According to r2SCAN+U, RbTl2CeCl6 in P21/c has a net magnetic moment of 1.0 μB/formula unit.

At the DFT-HSE06 level, Ca$_{6}$Ge$_{2}$Se$_{3}$S$_{5}$ in Cm shows a net magnetic moment of 0.00 μB/formula unit.

At the r2SCAN+rVV10 level, Cs4CrSiP4 in C2/m shows a net magnetic moment of 0.00 μB/formula unit.

At the rev-vdW-DF2 level, Si$_{3}$I$_{6}$Cl$_{2}$ in C2 shows a net magnetic moment of 0.00 μB/formula unit.